According to r²SCAN, Ir2 V1 Zn1 (space group #123) has a lowest optical phonon at the zone centre (negative if imaginary) of 85.35 cm⁻¹.
At the r²SCAN level, Ni3 Sb1 Sn5 (space group #10) shows a field gradient Vzz (Sb) of 13.6 ×10²¹ V/m², a field gradient's asymmetry (Sb) of 0.92, a quadrupole coupling size (Sb) of 179 MHz and a highest NQR line (Sb) of 48.0 MHz.
At the r²SCAN level, Ca8 Cu2 Mg1 (space group #12) shows a resistivity times mean free path along worst axis of 30.1 ×10⁻¹⁶ Ω m².
At the PET-OMAD-S (machine-learned potential) level, Bi2 Sn1 Sr2 (space group #71) shows a bulk modulus of 35 GPa.
At the OFR2 level, Ba2 Mn1 O2 S4 Sr1 (space group #139) shows a net magnetic moment of 0.1 μB per atom.
According to MACE-MPA-0 (machine-learned potential), BaIrPdO6 (space group P312) has a shear modulus (Hill average) of 27.41 GPa, a Young's modulus (Hill average) of 74.23 GPa, an elastic constant C11 of 142.7 GPa, an elastic constant C12 of 80.94 GPa, an elastic constant C13 of 55.94 GPa and an elastic constant C33 of 107.9 GPa.
According to r2SCAN+rVV10, VSiAs (space group Pnma) has a net magnetic moment of 0.0 μB per atom.
According to r²SCAN, Cu1 Ni2 Pt1 Sc4 (space group #166) has an elastic constant (C11) of 183 GPa, an elastic constant (C12) of 87.1 GPa, an elastic constant (C13) of 84.8 GPa, an elastic constant (C33) of 187 GPa, an elastic constant (C44) of 50.6 GPa and an elastic constant (C14) of -0.3 GPa.
According to r²SCAN, In1 Ir5 Sc4 (space group #123) has a formation energy of -0.9 eV per atom.
At the r²SCAN level, Ba3 O1 Sn1 (space group #194) shows a formation energy of -1.6 eV per atom.
At the r²SCAN level, Au1 Sb1 Te1 (space group #15) shows a r2SCAN gap without the coupling of 0.25 eV.
According to r²SCAN, MgCdTe2 (space group P-6m2) (4 + 4 superlattice) has a density of 5.933 g/cm³, a mean distance to the nearest neighbour of 3.010 Å, a lattice constant a of 4.259 Å, a lattice constant c of 27.93 Å, a mean distance from Mg to its 6 nearest neighbours of 2.991 Å and a mean distance from Cd to its 6 nearest neighbours of 3.040 Å.
At the r²SCAN level, Cr6 Hf1 P4 (space group #187) shows a calculated band gap with spin-orbit coupling of 0.00 eV.
At the r²SCAN level, C2 Ga1 Si1 V4 (space group #187) shows a field gradient Vzz (C) of 0.04 ×10²¹ V/m² and a field gradient's asymmetry (C) of 0.00.
At the r²SCAN level, Ca5 In1 Pt2 (space group #140) shows an interband ε2 (0.5 eV) of 58, an interband ε2 (0.75 eV) of 36, an interband ε2 (1 eV) of 29, an interband ε2 (1.25 eV) of 25, an interband ε2 (1.5 eV) of 26 and an interband ε2 (2 eV) of 14.
At the r2SCAN+rVV10 level, C15H13FN2S (space group #2) shows a hole mass (at 15° from a) of 1.9 m_e, a hole mass (at 18° from [101]) of 3.1 m_e and a hole mass (at 7° from the normal to the ac plane) of 18 m_e.